{"compound": "Mg₂NiP₂", "space_group": "#12", "method": "r²SCAN+rVV10", "net magnetic moment [μB/formula unit]": 0.00}
{"compound": "LaNi₂As₂", "space_group": "#129", "method": "r²SCAN", "total magnetic moment [μB/formula unit]": 0.00}
{"compound": "MnZnTe₂", "space_group": "#115", "method": "r²SCAN", "total magnetic moment [μB per formula unit]": 0.00}
{"compound": "GdMnRuGa₂", "space_group": "#119", "method": "PBEsol", "remark": "another spin order may be lower", "net moment per formula unit [μB]": 4.09}
{"compound": "diiron silicide", "space_group": "#123", "method": "r²SCAN", "net moment [μB/formula unit]": 0.00}
{"compound": "Co₈Pt₃", "space_group": "#12", "method": "HSE06", "remark": "doubtful: the cells may be in different spin or electronic states, so their differences needn't come from the stated change", "magnetic moment per formula unit [μB]": 17.37}
{"compound": "ε-tantalum mononitride", "space_group": "#189", "method": "revTPSS", "total spin moment per formula unit [μB]": 0.00}
{"compound": "TaRh", "space_group": "#51", "method": "r²SCAN", "total spin moment [μB per formula unit]": 0.00}
{"compound": "MnCoTi₂O₆", "space_group": "#146", "method": "RPBE", "remark": "not the ground state", "total spin moment per formula unit [μB]": 4.00}
{"compound": "PbCu₂GeS₄", "space_group": "#152", "method": "HSE06", "magnetic moment [μB/formula unit]": 0.00}
{"compound": "Ni₂AuAg₃Pd₆In₃", "space_group": "#8", "method": "r²SCAN", "remark": "another spin order may be lower", "net magnetic moment [μB per formula unit]": 2.78}
{"compound": "GeWO4", "space_group": "Cmmm", "method": "r²SCAN+U", "total magnetic moment [μB per formula unit]": 0.00}
{"compound": "TiMnIrSi", "space_group": "#216", "method": "r²SCAN", "net moment [μB/formula unit]": 0.00}
{"compound": "CdAlAsTe", "space_group": "#160", "method": "r²SCAN+rVV10", "magnetic moment [μB per formula unit]": 0.00}
{"compound": "UAsS", "space_group": "#129", "method": "r²SCAN", "magnetic moment per formula unit [μB]": 2.52}
{"compound": "SrMnSi", "space_group": "#129", "method": "PBEsol+SOC", "remark": "other calculations of this phase find no net moment", "total spin moment per formula unit [μB]": 2.18}
{"compound": "ScMn₂Si₂", "space_group": "#139", "method": "HISS", "remark": "other calculations of this phase find no net moment", "total spin moment [μB per formula unit]": 7.80}
{"compound": "BaTl₂Bi₂S₂", "space_group": "#166", "method": "r²SCAN+rVV10", "total magnetic moment [μB per formula unit]": 0.00}
{"compound": "Mg₂TeSe", "space_group": "#160", "method": "r²SCAN+rVV10", "net moment per formula unit [μB]": 0.00}
{"compound": "Er₄UC₄", "space_group": "#87", "method": "r²SCAN", "remark": "4f moments left out", "total magnetic moment per formula unit [μB]": 0.00}
{"compound": "CuZn2AlS4", "space_group": "Pmn21", "method": "HSE06", "total spin moment per formula unit [μB]": 0.00}
{"compound": "cubic spinel CoV₂O₄", "method": "r²SCAN", "magnetic moment [μB per formula unit]": 1.00}
{"compound": "PbHfBr₆", "space_group": "#163", "method": "r²SCAN+rVV10", "total magnetic moment [μB/formula unit]": 0.00}
{"compound": "Ba₂YCu₂CoO₇", "space_group": "#47", "method": "r²SCAN+U", "total magnetic moment [μB/formula unit]": 0.00}
{"compound": "NdMoO₄", "space_group": "#14", "method": "HSE06", "remark": "4f moments left out", "total spin moment per formula unit [μB]": 0.00}
{"compound": "alpha-AgGaO2", "space_group": "R-3m", "method": "r²SCANh", "magnetic moment [μB/formula unit]": 0.00}
{"compound": "Sc₂TiCoC₃", "space_group": "#123", "method": "PBEsol", "remark": "the magnetic order is undecided", "total spin moment per formula unit [μB]": 1.60}
{"compound": "VPt3", "space_group": "Pm-3m", "method": "optB86b-vdW+SOC", "net magnetic moment [μB per formula unit]": 1.28}
{"compound": "ZrV₆Ge₄Si₂", "space_group": "#191", "method": "PBE", "total spin moment per formula unit [μB]": 0.00}
{"compound": "Fe5CuSe6", "space_group": "R-3", "method": "PBEsol", "remark": "another spin order may be lower", "total spin moment [μB per formula unit]": 10.75}
{"compound": "Hf3NH2", "space_group": "R-3m", "method": "PBEsol", "net moment per formula unit [μB]": 0.00}
{"compound": "BaCr₂Bi₂O", "space_group": "#123", "method": "PBEsol", "remark": "another spin order may be lower", "net magnetic moment [μB per formula unit]": 5.55}